Task: estimate the RPBE result for the (01$\bar{1}$8) facet of Y$_{4}$GeS$_{3}$ [R$\bar{3}$m, No. 166].
Answer: adsorption energy of N by RPBE -0.02 eV